## tetragonal ZnLa3N (No. 123)
HSE03 results
unit cell volume: 124.1 Å³
number of formula units Z: 1

## α-MgLiN (No. 216)
GGA-PBEsol results
cell volume: 122.4 Å³
number of formula units Z: 4

## orthorhombic VTh2N3 (No. 71)
r²SCAN results
unit-cell volume: 177.6 Å³
number of atoms in the cell: 12

## orthorhombic CuPd2Fe (No. 69)
MACE-MPA-0 (machine-learned potential) results
unit-cell volume (16 atoms): 222.4 Å³
volume per atom: 13.90 Å³

## triclinic Al6V4O15 (No. 1)
PBE+U results
volume of the unit cell: 340.8 Å³
number of formula units Z: 1
volume per atom: 13.63 Å³

## monoclinic HgMg3Se4 (No. 6)
GGA-PBEsol results
unit cell volume (8 atoms): 214.5 Å³

## hexagonal RuY3Sb4 (No. 194)
r²SCAN+rVV10 results
cell volume V (Z = 4): 852.5 Å³

## cubic Ag4PtNb (No. 216)
PET-OMat-S (machine-learned potential) results
unit cell volume (24 atoms): 421.6 Å³

## tetragonal Zn5PdTi4 (No. 123)
r²SCAN results
unit cell volume (Z = 1): 150.7 Å³
volume per atom: 15.07 Å³

## Te-I
CHGNet 0.3.0+D3(BJ) (machine-learned potential) results
unit cell volume: 100.8 Å³
number of atoms in the cell: 3

## V3W3Si2 (Pmm2)
r²SCAN+rVV10 results
cell volume V: 109.9 Å³
number of formula units Z: 1

## wurtzite-kesterite ZnCu2SiSe4
r²SCAN+rVV10 results
unit cell volume: 333.8 Å³
number of atoms in the cell: 16